- STe5Zn6 (P3m1, No. 156): LDA cell volume 303.5 Å³, number of formula units Z 1
- CeIn2Pd3 (Pnma, No. 62): r²SCAN cell volume (24 atoms) 475.2 Å³
- Al3Ca2Pt4Sn (P-4m2, No. 115): r²SCAN cell volume (10 atoms) 195.3 Å³
- ClH2I3LuSc (P3m1, No. 156): r2SCAN+D3(BJ) cell volume 365.0 Å³, number of atoms in the cell 16
- BiCuO3 (Fd-3m, No. 227): r2SCAN+U cell volume 996.8 Å³, number of atoms in the cell 80, volume per atom 12.46 Å³
- Ge2O8PbSi (Cmmm, No. 65): MACE-MPA-0+D3(BJ) (machine-learned potential) cell volume (Z = 2) 244.9 Å³
- C2FeSc2 (Pnma, No. 62): r²SCAN cell volume (Z = 4) 258.2 Å³, volume per atom 12.91 Å³
- AuCu2Pd5 (I4/mmm, No. 139): MACE-MPA-0 (machine-learned potential) cell volume (Z = 2) 240.0 Å³
- Hg4SeTe3 (R3m, No. 160): MACE-MPA-0 (machine-learned potential) cell volume (hexagonal axes) 854.0 Å³, number of atoms in the cell 24, volume per atom 35.58 Å³
- AsCuNiS2 (Cmc21, No. 36): r²SCAN cell volume 319.8 Å³, number of formula units Z 4
- CaF4Sn (P4/nmm, No. 129): HSE06+D3 cell volume 174.0 Å³, number of formula units Z 2, volume per atom 14.50 Å³
- Cs2F6InNa (Fm-3m, No. 225): r²SCAN cell volume (Z = 4) 701.9 Å³
- AgBiCl4 (C2/m, No. 12): PBE+D4 cell volume 330.4 Å³, number of atoms in the cell 12
- Au2CsRb (P4/mmm, No. 123): r2SCAN+rVV10 cell volume 138.6 Å³, number of formula units Z 1, volume per atom 34.64 Å³
- trinickel carbide (Pnma, No. 62): MACE-MPA-0 (machine-learned potential) cell volume (16 atoms) 149.0 Å³
- O4SnZr (Pca21, No. 29): r²SCAN cell volume (24 atoms) 292.3 Å³
- Ag2AlInO4 (P-31m): PBEsol cell volume 304.0 Å³, number of formula units Z 3
- GeSi2Sn (P21/m, No. 11): PBE cell volume (16 atoms) 399.8 Å³
- BMgNi3 (Pm-3m, No. 221): MACE-MPA-0 (machine-learned potential) cell volume 57.45 Å³, number of formula units Z 1
- AuCuFePt (I-4m2, No. 119): LDA cell volume 108.4 Å³, number of formula units Z 2
- Cu2NiO6Te (I212121, No. 24): r2SCAN+U cell volume (Z = 8) 871.2 Å³
- F4InMn (I4/mcm, No. 140): PBE+U cell volume (Z = 4) 388.6 Å³
- CaIr2Rh2Y (Imm2, No. 44): r²SCAN cell volume 212.0 Å³, number of formula units Z 2
- GaAlO3 (R-3c): MACE-MPA-0 (machine-learned potential) cell volume (hexagonal axes, Z = 6) 284.4 Å³
- B2 AuY: PBE cell volume 46.88 Å³, number of atoms in the cell 2
- LaN2Ti (P4/mmm, No. 123): PET-OMat-S (machine-learned potential) cell volume (4 atoms) 58.01 Å³, volume per atom 14.50 Å³
- Cl3CoLi (Cmc21, No. 36): rev-vdW-DF2 cell volume (20 atoms) 421.9 Å³
- Cs3Cu2Te7Zn2 (C2/m, No. 12): r2SCAN+rVV10 cell volume 922.3 Å³, number of atoms in the cell 28
- AgAu3O6 (Pc, No. 7): r2SCAN+rVV10 cell volume 256.4 Å³, number of atoms in the cell 20, volume per atom 12.82 Å³
- Ag3LiO2 (Ibam, No. 72): PBE cell volume (Z = 4) 348.5 Å³
- CsScTe2 (P63/mmc): LDA cell volume 264.3 Å³, number of atoms in the cell 8
- LaNaOSe (P4/nmm, No. 129): r2SCAN+D3(BJ)-ATM cell volume (8 atoms) 167.9 Å³